Calculated properties

tetragonal Ca2MgPd4As3 (space group P-4m2)
functional: r2SCAN
average QTAIM charge of Ca: 1.44 e
average QTAIM charge of Mg: 1.57 e
average QTAIM charge of Pd: -0.67 e
average QTAIM charge of As: -0.58 e